Simulation summary

With DFT (PBEsol), we obtain for Ti2Au2C (R-3m) a unit-cell volume (hexagonal axes, 15 atoms) of 214.2 Å³.
With DFT (PBE), we obtain for the iron cobalt nickel boride Fe₂CoNiB₄ (No. 6) a cell volume V of 63.07 Å³ and a number of formula units Z of 1.
With DFT-LDA, we obtain for MgPbSSe (No. 160) a unit cell volume (hexagonal axes) of 272.2 Å³, a number of atoms in the cell of 12 and a volume per atom of 22.68 Å³.
Calculations on the gallium aluminum arsenide Ga₂AlAs₃ (No. 119) with DFT (PBEsol) yield a cell volume V of 272.7 Å³, a number of formula units Z of 2 and a volume per atom of 22.73 Å³.
Calculations on the potassium lithium aluminum fluoride K₂LiAlF₆ (No. 186) with DFT (PBE) yield a cell volume of 264.8 Å³, a number of formula units Z of 2 and a volume per atom of 13.24 Å³.
Calculations on CaRu2P2 (I4/mmm) with PET-OMAD-S (machine-learned potential) yield a cell volume (10 atoms) of 156.2 Å³ and a volume per atom of 15.62 Å³.
With DFT (PBEsol), we obtain for the hafnium titanium selenide HfTi₃Se₈ (No. 1) a unit cell volume of 243.3 Å³ and a number of formula units Z of 1.
With SCAN, we obtain for the titanium tin nitride Ti₂SnN (No. 194) a unit-cell volume of 115.1 Å³, a number of formula units Z of 2 and a volume per atom of 14.38 Å³.
With DFT (r2SCAN), we obtain for Mg3GaAlO6 (R3m) a unit cell volume (hexagonal axes, 33 atoms) of 356.0 Å³.
Calculations on NaAsS2 (P21/c) with r2SCAN+rVV10 yield a volume of the conventional unit cell of 363.4 Å³ and a number of atoms in the cell of 16.
With B3LYP, we obtain for C15 ZrV2 (Fd-3m) a unit cell volume (24 atoms) of 432.0 Å³ and a volume per atom of 18.00 Å³.
With BEEF-vdW, we obtain for the cesium copper sulfide CsCuS₆ (No. 2) a conventional cell volume of 922.2 Å³, a number of formula units Z of 4 and a volume per atom of 28.82 Å³.
With DFT (r2SCAN), we obtain for the uranium cobalt nickel boride U₃Co₉Ni₂B₄ (No. 191) a unit cell volume of 207.0 Å³ and a number of atoms in the cell of 18.
Calculations on LiCuO2 (I4/m) with r2SCAN+U yield a conventional cell volume (32 atoms) of 374.7 Å³ and a volume per atom of 11.71 Å³.
Calculations on PbGaF7 (Imma) with SCAN yield a conventional cell volume of 566.3 Å³ and a number of formula units Z of 4.
With PBE+D3(BJ), we obtain for NbW₃SSe₇ (No. 156) a unit cell volume of 237.8 Å³ and a number of formula units Z of 1.